Calculated properties

We ran DFT (r2SCAN) on CdRbSbBr5Cl in No. 1 and found that its unit cell volume (9 atoms) is 334.6 Å³ and its volume per atom is 37.18 Å³.

We ran DFT (r2SCAN) on ZrBa<sub>2</sub>O<sub>4</sub> in P2<sub>1</sub>/c and found that its unit cell volume is 474.3 Å³, its number of formula units Z is 4 and its volume per atom is 16.94 Å³.

We ran MACE-MPA-0 (machine-learned potential) on Zr<sub>4</sub>AgC<sub>2</sub>Bi in P-6m2 and found that its unit cell volume is 145.4 Å³, its number of atoms in the cell is 8 and its volume per atom is 18.18 Å³.

When InCu<sub>6</sub>Au in P-6m2 is calculated with DFT (r2SCAN), the unit cell volume is 107.6 Å³, the number of formula units Z is 1 and the volume per atom is 13.45 Å³.